Computed values

* half-Heusler TiCoAs (space group F-43m): PBE unit cell volume 176.6 Å³, number of atoms in the cell 12
* BiO2 (space group I41/amd): PBEsol unit cell volume (12 atoms) 211.1 Å³, volume per atom 17.60 Å³